formula & space group & functional & result \\
\hline
Ba2MgGa & Cmcm & r²SCAN & Ba 5d partial density of states at the Fermi level per eV per Ba atom 0.77; Ga 4s partial density of states at the Fermi level per eV per Ga atom 0.024; Ga 4p partial density of states at the Fermi level per eV per Ga atom 0.45 \\
tetragonal intermetallic Ba5In4Ga & P4/mmm & r²SCAN & Ba 5d partial density of states at the Fermi level per eV per Ba atom 0.062; In 5s partial density of states at the Fermi level per eV per In atom 0.005; In 5p partial density of states at the Fermi level per eV per In atom 0.061; Ga 4s partial density of states at the Fermi level per eV per Ga atom 0.004; Ga 4p partial density of states at the Fermi level per eV per Ga atom 0.10 \\
orthorhombic intermetallic Ca2In5Bi & Pbam & r²SCAN & Ca 3d partial density of states at the Fermi level per eV per Ca atom 0.35; In 5s partial density of states at the Fermi level per eV per In atom 0.10; In 5p partial density of states at the Fermi level per eV per In atom 0.36; Bi 6s partial density of states at the Fermi level per eV per Bi atom 0.047; Bi 6p partial density of states at the Fermi level per eV per Bi atom 0.30 \\
triclinic intermetallic Hf3V4Fe2 & P-1 & r²SCAN & Hf 5d partial density of states at the Fermi level per eV per Hf atom 0.48; V 3d partial density of states at the Fermi level per eV per V atom 0.76; Fe 3d partial density of states at the Fermi level per eV per Fe atom 0.38 \\
monoclinic calcium copper germanide Ca6Cu3Ge5 & Cm & r²SCAN & Ca 3d partial density of states at the Fermi level per eV per Ca atom 0.29; Cu 3d partial density of states at the Fermi level per eV per Cu atom 0.094; Ge 4s partial density of states at the Fermi level per eV per Ge atom 0.009; Ge 4p partial density of states at the Fermi level per eV per Ge atom 0.35 \\
tetragonal intermetallic Ni4Pt5Ag & P4/mmm & r²SCAN & Ni 3d partial density of states at the Fermi level per eV per Ni atom 1.18; Pt 5d partial density of states at the Fermi level per eV per Pt atom 0.52; Ag 4d partial density of states at the Fermi level per eV per Ag atom 0.093 \\
tetragonal intermetallic Sr2Mg4AgAu3 & P-4m2 & r²SCAN & Sr 4d partial density of states at the Fermi level per eV per Sr atom 0.68; Ag 4d partial density of states at the Fermi level per eV per Ag atom 0.025; Au 5d partial density of states at the Fermi level per eV per Au atom 0.041 \\
monoclinic intermetallic Y2Ru2In3 & C2/m & r²SCAN & Y 4d partial density of states at the Fermi level per eV per Y atom 0.46; Ru 4d partial density of states at the Fermi level per eV per Ru atom 0.69; In 5s partial density of states at the Fermi level per eV per In atom 0.061; In 5p partial density of states at the Fermi level per eV per In atom 0.35 \\